{"compound": "In11S16", "space_group": "R-3m", "method": "r2SCAN", "unit cell volume (hexagonal axes, 81 atoms) [Å³]": 1939, "volume per atom [Å³]": 23.94}
{"compound": "trigonal In₂TaBrF₆", "space_group": "#147", "method": "r2SCAN+rVV10", "unit cell volume (Z = 1) [Å³]": 207.8, "volume per atom [Å³]": 20.78}
{"compound": "orthorhombic RbMgPt₄", "space_group": "#65", "method": "r2SCAN", "unit cell volume [Å³]": 243.1, "number of atoms in the cell": 12}
{"compound": "tetragonal Mg₆GaAl", "space_group": "#123", "method": "PET-OMAD-S (machine-learned potential)", "unit cell volume [Å³]": 162.0, "number of formula units Z": 1}